First-principles data

| Crystal | Space group | Method | Remark | Formation enthalpy [eV per atom] |
|---|---|---|---|---|
| CsRbZnBr4 | P21/m | r²SCAN+rVV10 | - | -1.66 |
| manganese rhodium vanadium oxide (MnRhVO6) | P-31c, #163 | r²SCAN+U | - | -1.74 |
| Fe-Rh-Bi compound FeRh3Bi8 | Cm, #8 | r²SCAN+rVV10 | - | -0.10 |
| C11H12BrClN2O2 | P-1, #2 | r²SCAN+rVV10 | - | -0.24 |
| Ag4Si2TeSe5 | Cm | OFR2 | doubtful: it includes the strain energy of another functional's geometry | -0.21 |
| cesium rubidium mercury fluoride (CsRbHg2F8) | I-4, #82 | r²SCAN | - | -1.92 |
| tetragonal perovskite PbVO3 | - | r²SCAN+U | - | -2.06 |
| Ba-Sr-Mg-Ag compound BaSr3Mg4Ag4 | Amm2, #38 | r²SCAN | - | -0.20 |